{"compound": "rhombohedral Al₅P₂As₂Sb", "space_group": "R3m", "system": "Si_P center (site 1 of 2), 1 in 8", "method": "hybrid DFT (HSE06)", "theoretical energy gap between occupied and unoccupied states [eV]": 0.000}
{"compound": "InGa4AlSb6", "space_group": "P2", "system": "neutral Sb vacancy (next to 1 Al, 2 Ga and 1 In), 24-atom cell", "method": "GAM", "theoretical energy gap between occupied and unoccupied states [eV]": 0.000}
{"compound": "trigonal NaSrVF₆", "space_group": "P312", "method": "PBE0", "theoretical energy gap between occupied and unoccupied states [eV]": 4.535, "max. atomic spin moment ms [μ_B]": 1.661}
{"compound": "tetragonal GaAl₂P₂Sb", "space_group": "I4̄m2", "system": "Zn_Al center, 1 in 10", "method": "hybrid DFT (HSE06)", "theoretical energy gap between occupied and unoccupied states [eV]": 0.000}